DFT results

Q: What does r2SCAN give for Cu<sub>8</sub>ZnGe<sub>2</sub> (Immm)?
A: The E above hull is 61 meV/atom, the cohesive energy per atom is 3.64 eV atom⁻¹, the electronic density of states at the Fermi level N(E<sub>F</sub>) is 0.29 per eV per atom, the γ<sub>band</sub> is 7.4 mJ/(mol K²) and the mass density is 8.48 g cm⁻³.

Task: estimate the r2SCAN result for Th<sub>2</sub>Pd<sub>2</sub>In (P4/mbm).
Answer: E above hull 0.0 meV/atom, cohesive energy per atom 5.34 eV atom⁻¹, electronic density of states at the Fermi level N(E<sub>F</sub>) 0.70 per eV per atom, γ<sub>band</sub> 8.25 mJ/(mol K²), mass density 10.94 g cm⁻³ and E<sub>form</sub> (SOC) -0.858 eV atom⁻¹

Task: estimate the r2SCAN result for Mg<sub>2</sub>Pd<sub>9</sub>Sb (P4/mmm).
Answer: E above hull 15 meV/atom, cohesive energy per atom 4.02 eV atom⁻¹, electronic density of states at the Fermi level N(E<sub>F</sub>) 0.82 per eV per atom, γ<sub>band</sub> 23.2 mJ/(mol K²), mass density 10.05 g cm⁻³ and E<sub>form</sub> (SOC) -0.440 eV atom⁻¹

Task: estimate the r2SCAN result for BaMg2Zn9 (R-3m).
Answer: E above hull 57 meV/atom, cohesive energy per atom 1.72 eV atom⁻¹, electronic density of states at the Fermi level N(E<sub>F</sub>) 0.26 per eV per atom, γ<sub>band</sub> 7.2 mJ/(mol K²) and mass density 6.04 g cm⁻³

Q: What does r2SCAN give for TaW<sub>4</sub>Mo<sub>5</sub> (P4/mmm)?
A: The E above hull is 4 meV/atom, the cohesive energy per atom is 6.86 eV atom⁻¹, the electronic density of states at the Fermi level N(E<sub>F</sub>) is 0.49 per eV per atom, the γ<sub>band</sub> is 11.5 mJ/(mol K²), the mass density is 14.54 g cm⁻³ and the E<sub>form</sub> (SOC) is -0.057 eV atom⁻¹.

Q: What does r2SCAN give for CoNi2Cu (R3m)?
A: The E above hull is 45 meV/atom, the cohesive energy per atom is 4.45 eV atom⁻¹, the electronic density of states at the Fermi level N(E<sub>F</sub>) is 0.84 per eV per atom, the γ<sub>band</sub> is 7.96 mJ/(mol K²) and the mass density is 9.23 g cm⁻³.

Q: What does r2SCAN+rVV10 give for AuAsTe (P-1)?
A: The E above hull is 70 meV/atom, the cohesive energy per atom is 3.11 eV atom⁻¹, the electronic density of states at the Fermi level N(E<sub>F</sub>) is 0.33 per eV per atom, the γ<sub>band</sub> is 2.31 mJ/(mol K²), the mass density is 8.67 g cm⁻³ and the E<sub>form</sub> (SOC) is 0.017 eV atom⁻¹.

Task: estimate the r2SCAN result for CaIrZn (C2/m).
Answer: E above hull 58 meV/atom, cohesive energy per atom 4.01 eV atom⁻¹, electronic density of states at the Fermi level N(E<sub>F</sub>) 0.20 per eV per atom, γ<sub>band</sub> 1.41 mJ/(mol K²), mass density 8.01 g cm⁻³ and E<sub>form</sub> (SOC) -0.431 eV atom⁻¹

Q: What does r2SCAN give for YNi<sub>4</sub>Al (F-43m)?
A: The E above hull is 94 meV/atom, the cohesive energy per atom is 4.79 eV atom⁻¹, the electronic density of states at the Fermi level N(E<sub>F</sub>) is 0.69 per eV per atom, the γ<sub>band</sub> is 9.78 mJ/(mol K²) and the mass density is 7.20 g cm⁻³.
Experiment gives YNi4Al (Haucke compound, P6/mmm) a Sommerfeld coefficient of 11.82 mJ/(mol K²) (polycrystal, low-temperature calorimetry).

Task: estimate the r2SCAN result for ScRh<sub>6</sub>Ir (Fm-3m).
Answer: E above hull 0.0 meV/atom, cohesive energy per atom 5.86 eV atom⁻¹, electronic density of states at the Fermi level N(E<sub>F</sub>) 0.78 per eV per atom, γ<sub>band</sub> 14.80 mJ/(mol K²), mass density 12.51 g cm⁻³ and E<sub>form</sub> (SOC) -0.395 eV atom⁻¹

Task: estimate the r2SCAN result for Y<sub>2</sub>MnGa<sub>6</sub> (Fm-3m).
Answer: E above hull 0.0 meV/atom, cohesive energy per atom 3.75 eV atom⁻¹, electronic density of states at the Fermi level N(E<sub>F</sub>) 0.25 per eV per atom, γ<sub>band</sub> 5.22 mJ/(mol K²) and mass density 6.52 g cm⁻³

Task: estimate the r2SCAN result for Ti2InGa (P4/mmm).
Answer: E above hull 64 meV/atom, cohesive energy per atom 4.01 eV atom⁻¹, electronic density of states at the Fermi level N(E<sub>F</sub>) 0.63 per eV per atom, γ<sub>band</sub> 6.00 mJ/(mol K²) and mass density 6.76 g cm⁻³

Task: estimate the r2SCAN result for WCoP2 (P63/mmc).
Answer: E above hull 0.0 meV/atom, cohesive energy per atom 5.37 eV atom⁻¹, electronic density of states at the Fermi level N(E<sub>F</sub>) 0.47 per eV per atom, γ<sub>band</sub> 4.48 mJ/(mol K²), mass density 9.68 g cm⁻³ and E<sub>form</sub> (SOC) -0.481 eV atom⁻¹

Task: estimate the r2SCAN result for Sc<sub>2</sub>Rh<sub>3</sub>Sn<sub>2</sub> (R3m).
Answer: E above hull 0.0 meV/atom, cohesive energy per atom 5.38 eV atom⁻¹, electronic density of states at the Fermi level N(E<sub>F</sub>) 0.34 per eV per atom, γ<sub>band</sub> 5.53 mJ/(mol K²), mass density 8.29 g cm⁻³ and E<sub>form</sub> (SOC) -0.958 eV atom⁻¹

Q: What does r2SCAN give for Y3Mg3Pt2Au (P-62m)?
A: The E above hull is 10 meV/atom, the cohesive energy per atom is 4.50 eV atom⁻¹, the electronic density of states at the Fermi level N(E<sub>F</sub>) is 0.80 per eV per atom, the γ<sub>band</sub> is 16.92 mJ/(mol K²), the mass density is 7.91 g cm⁻³ and the E<sub>form</sub> (SOC) is -0.916 eV atom⁻¹.

Task: estimate the r2SCAN result for Y<sub>2</sub>CoRu<sub>3</sub>Si<sub>4</sub> (P-4m2).
Answer: E above hull 14 meV/atom, cohesive energy per atom 5.96 eV atom⁻¹, electronic density of states at the Fermi level N(E<sub>F</sub>) 0.44 per eV per atom, γ<sub>band</sub> 10.3 mJ/(mol K²) and mass density 6.74 g cm⁻³

Q: What does r2SCAN give for CaPdAs<sub>2</sub> (Cmcm)?
A: The E above hull is 70 meV/atom, the cohesive energy per atom is 3.77 eV atom⁻¹, the electronic density of states at the Fermi level N(E<sub>F</sub>) is 0.33 per eV per atom, the γ<sub>band</sub> is 3.12 mJ/(mol K²) and the mass density is 5.90 g cm⁻³.

Task: estimate the r2SCAN result for CoPtCu (Pmmn).
Answer: E above hull 61 meV/atom, cohesive energy per atom 4.85 eV atom⁻¹, electronic density of states at the Fermi level N(E<sub>F</sub>) 0.63 per eV per atom, γ<sub>band</sub> 4.47 mJ/(mol K²), mass density 13.79 g cm⁻³ and E<sub>form</sub> (SOC) -0.079 eV atom⁻¹

Q: What does r2SCAN give for Ti<sub>6</sub>Ni<sub>5</sub>Cu (P-1)?
A: The E above hull is 35 meV/atom, the cohesive energy per atom is 4.93 eV atom⁻¹, the electronic density of states at the Fermi level N(E<sub>F</sub>) is 0.78 per eV per atom, the γ<sub>band</sub> is 22.0 mJ/(mol K²) and the mass density is 6.58 g cm⁻³.

Q: What does r2SCAN give for Fe7Pt (Im-3m)?
A: The E above hull is 9 meV/atom, the cohesive energy per atom is 4.91 eV atom⁻¹, the electronic density of states at the Fermi level N(E<sub>F</sub>) is 0.33 per eV per atom, the γ<sub>band</sub> is 6.24 mJ/(mol K²), the mass density is 9.84 g cm⁻³ and the E<sub>form</sub> (SOC) is -0.121 eV atom⁻¹.

Q: What does r2SCAN+U give for Sr<sub>2</sub>La<sub>6</sub>Cu<sub>7</sub>FeO<sub>20</sub> (Pm)?
A: The E above hull is 0.0 meV/atom, the electronic density of states at the Fermi level N(E<sub>F</sub>) is 0.07 per eV per atom, the γ<sub>band</sub> is 5.8 mJ/(mol K²) and the mass density is 6.75 g cm⁻³.

Task: estimate the r2SCAN result for Ni3BAs (C2/m).
Answer: E above hull 67 meV/atom, cohesive energy per atom 4.83 eV atom⁻¹, electronic density of states at the Fermi level N(E<sub>F</sub>) 0.36 per eV per atom, γ<sub>band</sub> 4.25 mJ/(mol K²) and mass density 8.03 g cm⁻³

Task: estimate the r2SCAN result for titanium digermanide (TiGe2) (P6<sub>2</sub>22).
Answer: E above hull 62 meV/atom, cohesive energy per atom 4.53 eV atom⁻¹, electronic density of states at the Fermi level N(E<sub>F</sub>) 0.42 per eV per atom, γ<sub>band</sub> 3.00 mJ/(mol K²) and mass density 6.77 g cm⁻³
As measured, TiGe2 (TiSi2 type, Fddd) has a density of 6.69 g/cm³ (X-ray).

Q: What does r2SCAN give for La<sub>2</sub>Ni<sub>3</sub>Ir (R-3m)?
A: The E above hull is 20 meV/atom, the cohesive energy per atom is 5.25 eV atom⁻¹, the electronic density of states at the Fermi level N(E<sub>F</sub>) is 0.71 per eV per atom, the γ<sub>band</sub> is 10.08 mJ/(mol K²), the mass density is 10.57 g cm⁻³ and the E<sub>form</sub> (SOC) is -0.421 eV atom⁻¹.

Task: estimate the r2SCAN result for La<sub>3</sub>Rh<sub>9</sub>B<sub>2</sub>As (P-3m1).
Answer: E above hull 43 meV/atom, cohesive energy per atom 5.78 eV atom⁻¹, electronic density of states at the Fermi level N(E<sub>F</sub>) 0.40 per eV per atom, γ<sub>band</sub> 14.1 mJ/(mol K²) and mass density 9.57 g cm⁻³

Q: What does r2SCAN give for SmMn<sub>4</sub>Co<sub>8</sub> (I4/mmm)?
A: The E above hull is 209 meV/atom, the electronic density of states at the Fermi level N(E<sub>F</sub>) is 0.55 per eV per atom, the γ<sub>band</sub> is 16.9 mJ/(mol K²), the mass density is 8.11 g cm⁻³ and the total magnetic moment without the 4f contribution is 26.28 μB per formula unit.

Task: estimate the r2SCAN+rVV10 result for BaNiBi2 (Cmcm).
Answer: E above hull 50 meV/atom, cohesive energy per atom 3.62 eV atom⁻¹, electronic density of states at the Fermi level N(E<sub>F</sub>) 0.38 per eV per atom, γ<sub>band</sub> 3.56 mJ/(mol K²), mass density 8.98 g cm⁻³ and E<sub>form</sub> (SOC) -0.547 eV atom⁻¹

Task: estimate the r2SCAN result for Mn<sub>5</sub>Ga (Cmmm).
Answer: E above hull 16 meV/atom, cohesive energy per atom 3.26 eV atom⁻¹, electronic density of states at the Fermi level N(E<sub>F</sub>) 0.51 per eV per atom, γ<sub>band</sub> 7.20 mJ/(mol K²) and mass density 6.51 g cm⁻³

Q: What does r2SCAN give for Heusler Co2NbAl (Fm-3m)?
A: The E above hull is 0.0 meV/atom, the cohesive energy per atom is 5.33 eV atom⁻¹, the electronic density of states at the Fermi level N(E<sub>F</sub>) is 0.20 per eV per atom, the γ<sub>band</sub> is 1.92 mJ/(mol K²) and the mass density is 7.55 g cm⁻³.

Q: What does r2SCAN give for HfNbMo<sub>4</sub> (Cmmm)?
A: The E above hull is 30 meV/atom, the cohesive energy per atom is 6.00 eV atom⁻¹, the electronic density of states at the Fermi level N(E<sub>F</sub>) is 0.48 per eV per atom, the γ<sub>band</sub> is 6.72 mJ/(mol K²), the mass density is 10.81 g cm⁻³ and the E<sub>form</sub> (SOC) is -0.113 eV atom⁻¹.

Q: What does r2SCAN give for La2RhPd3Ge4 (P-4m2)?
A: The E above hull is 21 meV/atom, the cohesive energy per atom is 5.00 eV atom⁻¹, the electronic density of states at the Fermi level N(E<sub>F</sub>) is 0.55 per eV per atom, the γ<sub>band</sub> is 12.9 mJ/(mol K²) and the mass density is 8.54 g cm⁻³.

Task: estimate the r2SCAN result for Y<sub>4</sub>Fe<sub>4</sub>Ga (C2/m).
Answer: E above hull 165 meV/atom, cohesive energy per atom 4.25 eV atom⁻¹, electronic density of states at the Fermi level N(E<sub>F</sub>) 0.68 per eV per atom, γ<sub>band</sub> 14.49 mJ/(mol K²) and mass density 5.77 g cm⁻³